First-principles data

Crystal; Space group; Case; Theory; Remark; Cleavage energy [J/m2]
Sb4SeS5; Cm; ultrathin sheet, 3 layers; PBE+D3(BJ); -; 0.36
Bi2Sb2S3Te3; Cm; ultrathin sheet, 2 layers; PET-OMat-S+D3(BJ) (machine-learned potential); -; 0.34
HfNbS4; P2/m; sheet, 1 layer; PBE+D3(BJ); -; 0.50
2H-molybdenum ditelluride; -; ultrathin sheet, 2 layers; vdW-DF-cx; -; 0.40
LaYGeI2; R3m; ultrathin sheet, 2 layers; PBE+D3(BJ); -; 0.26
W2S3Te; Pmc2_1; ultrathin sheet, 1 layer; CHGNet 0.3.0+D3(BJ) (machine-learned potential); -; 0.53
Zn2PI; R3m; ultrathin sheet, 3 layers; SevenNet-0+D3(BJ) (machine-learned potential); -; 0.30
InGaSeTe; R3m; ultrathin sheet, 1 layer; r2SCAN+D3(BJ); -; 0.26
WSeTe; P6_3mc; ultrathin sheet, 2 layers; PET-MAD-S 1.6+D3(BJ) (machine-learned potential); -; 0.46
1T-tin disulfide; -; ultrathin sheet, 1 layer; PET-MAD-S 1.6+D3(BJ) (machine-learned potential); -; 0.29
Pb3SnO4; Pm; sheet, 1 layer; SevenNet-l3i5+D3(BJ) (machine-learned potential); -; 0.43
2H-tungsten ditelluride; P6_3/mmc; ultrathin sheet, 2 layers; rev-vdW-DF2; -; 0.38
YBi2SbS6; Cm; ultrathin sheet, 1 layer; vdW-DF-cx; -; 0.33
rhenium tungsten sulfide ReWS4; Pm; ultrathin sheet, 1 layer; PBE+D3(BJ); -; 0.58
1T-hafnium disulfide; -; ultrathin sheet, 5 layers; vdW-DF2; -; 0.29
3R-tungsten disulfide; R3m; ultrathin sheet, 3 layers; r2SCAN+D3(BJ)-ATM; -; 0.33
BN; Fmm2; sheet, 2 layers; rev-vdW-DF2; -; 0.37
NbSnS2Se2; Cm; sheet, 2 layers; PBE+D3(BJ); -; 0.46
tungsten rhenium selenide WReSe4; Cm; ultrathin sheet, 2 layers; optB88-vdW; -; 0.42
Re3Se4Cl; P-1; ultrathin sheet, 1 layer; SevenNet-l3i5+D3(BJ) (machine-learned potential); -; 0.41
rhombohedral molybdenum disulfide; -; ultrathin sheet, 2 layers; PBE+D3(BJ); -; 0.55
PbSb2Te4; R-3m; ultrathin sheet, 1 layer; DFT (LDA); -; 0.30
silver iodide-IV; -; ultrathin sheet, 3 layers; PBE+D3(BJ); -; 0.33
MoSeTe; Pm; ultrathin sheet, 1 layer; PBE+D3(BJ); -; 0.53
magnesium zinc chloride MgZnCl4; C2/m; ultrathin sheet, 1 layer; PET-OMat-S+D3(BJ) (machine-learned potential); -; 0.20
WSSe; Cm; ultrathin sheet, 2 layers; PBE+D3(BJ); -; 0.61
3R-niobium diselenide; R3m; ultrathin sheet, 1 layer; PBE+D3(BJ); -; 0.60
ZrSSe; R3m; ultrathin sheet, 1 layer; DFT (LDA); -; 0.27
Sn3S2Se4; R3; ultrathin sheet, 1 layer; PET-MAD-S 1.6+D3(BJ) (machine-learned potential); -; 0.30
AsP; C2; sheet, 3 layers; PBE+D3(BJ); -; 0.69
1T-tin diselenide; -; ultrathin sheet, 4 layers; PBE+D3(BJ); -; 0.38
CdCl2-type nickel iodide; R-3m; ultrathin sheet, 4 layers; MACE-MPA-0+D3(BJ) (machine-learned potential); not the ground state; 0.34